Calculated properties

1. OsAlCl6 (space group R-3m): r2SCAN (remark: not the ground state) unit cell volume (hexagonal axes, 24 atoms) 787.5 Å³, volume per atom 32.81 Å³
2. hcp niobium: PBEsol unit-cell volume 35.91 Å³, number of atoms in the cell 2, volume per atom 17.96 Å³
3. AuSrAs (space group P6₃/mmc): r2SCAN cell volume V 148.7 Å³, number of formula units Z 2
4. AgCuTa2S6 (space group Cmmm): r2SCAN volume of the conventional unit cell 396.4 Å³, number of atoms in the cell 20, volume per atom 19.82 Å³
5. Co₂W (space group Immm): rev-vdW-DF2 cell volume V 71.99 Å³, number of atoms in the cell 6
6. SnPb₃Se₄ (space group C2/m): BEEF-vdW unit cell volume (Z = 2) 486.5 Å³, volume per atom 30.41 Å³
7. inverse spinel magnesium ferrite (space group Imma): r2SCAN unit cell volume 290.6 Å³, number of formula units Z 4
8. Ga₂HgGeP₄ (space group Pmn2₁): HSE06 volume of the unit cell (16 atoms) 341.0 Å³, volume per atom 21.31 Å³